Simulation summary

r²SCAN+rVV10 predicts that Zr4RhAs (I422) has a unit cell volume of 234.4 Å³ and a number of atoms in the cell of 12.
r²SCAN gives Ni12Zn9Sn2Ge (Pmm2) a unit cell volume (Z = 1) of 294.2 Å³.
HSEsol predicts that zincospiroffite (Zn2Te3O8) has a unit cell volume (Z = 4) of 747.2 Å³.
r²SCAN+rVV10 predicts that CsCl2F (P4/mmm) has a unit cell volume (4 atoms) of 117.9 Å³ and a volume per atom of 29.47 Å³.
GGA-PBEsol predicts that NbSbO4 (Pna2_1) has a unit cell volume of 322.6 Å³, a number of atoms in the cell of 24 and a volume per atom of 13.44 Å³.
PET-MAD-S 1.6 (machine-learned potential) gives Sc3InGaN5 (Imm2) a unit cell volume of 225.0 Å³ and a number of formula units Z of 2.
r²SCAN+rVV10 predicts that La6GeAs2Se3 (C2/m) has a unit cell volume (24 atoms) of 698.4 Å³.
SG4 predicts that Hf4GeSi (I422) has a unit cell volume of 222.0 Å³ and a number of formula units Z of 2.
r²SCAN+D3(BJ) predicts that ZnTiO3 (P-1) has a unit cell volume of 138.2 Å³ and a number of formula units Z of 2.
SevenNet-l3i5 (machine-learned potential) predicts that Ba3ZnP2O (P4/mmm) has a unit cell volume (Z = 1) of 218.6 Å³.
GGA-PBEsol gives CsVTe2 (C2/c) a unit cell volume of 596.9 Å³ and a number of atoms in the cell of 16.
r²SCAN gives rock-salt LiI a unit cell volume of 215.4 Å³ and a number of formula units Z of 4.
PET-OMAD-S (machine-learned potential) gives CsRbHgGeSe4 (I-4) a unit cell volume of 522.7 Å³ and a number of atoms in the cell of 16.
GGA-PBEsol predicts that AgAl2S3Br (Cm) has a unit cell volume (Z = 2) of 322.7 Å³.
MS-B86bl predicts that Si2CSn (P2/m) has a unit cell volume (8 atoms) of 149.8 Å³.
PBE+U predicts that 2H-WSe2 (P63/mmc) has a unit cell volume (6 atoms) of 146.0 Å³.
BEEF-vdW predicts that A-type Y2O3 (P-3m1) has a unit cell volume (5 atoms) of 69.57 Å³.
GGA-PBEsol gives SrGa4O7 (C2/c) a unit cell volume of 681.7 Å³ and a number of formula units Z of 4.
SevenNet-0 (machine-learned potential) gives TaTiMo2 (C2/m) a unit cell volume (8 atoms) of 132.4 Å³ and a volume per atom of 16.55 Å³.
PET-OMAD-S (machine-learned potential) gives Sr2Al2Se5 (Ima2) a unit cell volume (36 atoms) of 931.0 Å³.
SevenNet-0 (machine-learned potential) predicts that In4PAsSb2 (Ama2) has a unit cell volume of 1028 Å³ and a number of formula units Z of 4.
SOGGA predicts that InNiSb (F-43m) has a unit cell volume (12 atoms) of 233.7 Å³ and a volume per atom of 19.48 Å³.
mBEEF predicts that SrY2Cl8 (P4/mmm) has a unit cell volume of 304.1 Å³ and a number of formula units Z of 1.
MACE-MPA-0 (machine-learned potential) gives CaGa2O4 (P2_1/m) a unit cell volume of 164.7 Å³, a number of atoms in the cell of 14 and a volume per atom of 11.76 Å³.